Compound; Space group; Functional; Energy gap Eg from HSE06 with spin-orbit interaction [eV]; E_inv (HSE06, negative for inverted bands) [eV]
RaPbO3; Pm-3m; HSE06 with spin-orbit coupling; 0.00; -0.60